Simulation summary

Calculations on CuAu-I-type Ga2AsSb with DFT (PBE) yield a cell volume V of 107.5 Å³, a number of formula units Z of 1 and a volume per atom of 26.87 Å³.
Calculations on GdRhGa (P-62m, #189) with DFT (r2SCAN) yield a conventional cell volume (Z = 3) of 172.8 Å³ and a volume per atom of 19.20 Å³.
Calculations on Hg3BeTe4 (I-42m) with r2SCAN+rVV10 yield a conventional cell volume of 496.6 Å³, a number of formula units Z of 2 and a volume per atom of 31.04 Å³.
Calculations on MnSiO4 (I4_1md, #109) with hybrid DFT (HSE06) yield a cell volume (24 atoms) of 202.1 Å³ and a volume per atom of 8.420 Å³.
Calculations on Hf3ZnN (Pm-3m, #221) with DFT (PBE) yield a volume of the conventional unit cell of 84.90 Å³, a number of atoms in the cell of 5 and a volume per atom of 16.98 Å³.
With hybrid DFT (HSE06), we obtain for MgZnTa4O12 (Cmmm, #65) a unit cell volume of 411.8 Å³ and a number of formula units Z of 2.
Calculations on A15 W with DFT (PBEsol) yield a cell volume of 127.7 Å³ and a number of atoms in the cell of 8.
With DFT (r2SCAN), we obtain for GdRu2Ge2 (I4/mmm) a volume of the conventional unit cell (10 atoms) of 178.1 Å³.
Calculations on CaAgZn (C2/m) with r2SCAN+rVV10 yield a unit-cell volume (12 atoms) of 257.4 Å³.
With GFN1-xTB (tight binding), we obtain for In4SbAs3 (P-43m, #215) a volume of the unit cell of 237.9 Å³ and a number of formula units Z of 1.
With DFT (PBE), we obtain for Li4Sr3Sb4 (Immm) a unit cell volume (22 atoms) of 578.4 Å³.
With DFT (LDA), we obtain for W3MoTe8 (P-6m2, #187) a volume of the conventional unit cell of 290.1 Å³ and a number of formula units Z of 1.
Calculations on SnLaBiPbO6 (R3) with DFT (PBEsol) yield a conventional cell volume (hexagonal axes, Z = 6) of 936.1 Å³.
Calculations on CoRu2Ni (Cm, #8) with DFT (PBEsol) yield a unit-cell volume (Z = 2) of 95.29 Å³.
Calculations on W2MoS9 (Cmmm, #65) with DFT (PBE) yield a unit cell volume (Z = 2) of 672.9 Å³.
With DFT (PBEsol), we obtain for NaFeAlH6 (P312, #149) a unit-cell volume (9 atoms) of 80.35 Å³.
With r2SCAN+rVV10, we obtain for KNaTe3 (Pmmn) a volume of the unit cell (Z = 2) of 330.9 Å³.
With r2SCAN+rVV10, we obtain for Mg2VSe4F (P2_1/m, #11) a volume of the conventional unit cell of 325.8 Å³, a number of atoms in the cell of 16 and a volume per atom of 20.36 Å³.
With r2SCAN+SOC, we obtain for HfTiB4 (Pmmm, #47) a unit-cell volume of 55.41 Å³ and a number of formula units Z of 1.
With vdW-DF3-opt2, we obtain for CrMo3C2N2 (P-6m2, #187) a volume of the unit cell of 77.44 Å³ and a number of formula units Z of 1.
With r2SCAN+rVV10, we obtain for CeScI6 (P-31m) a unit cell volume (Z = 1) of 347.0 Å³.
Calculations on Ca4AsP11 (P1, #1) with r2SCAN+D4+SOC yield a cell volume V of 350.4 Å³ and a number of formula units Z of 1.
With DFT (r2SCAN), we obtain for ZrNbWPd (Immm, #71) a cell volume of 277.6 Å³ and a number of formula units Z of 4.
With SevenNet-l3i5 (machine-learned potential), we obtain for LiCrPBr (P3m1, #156) a unit cell volume (4 atoms) of 74.89 Å³.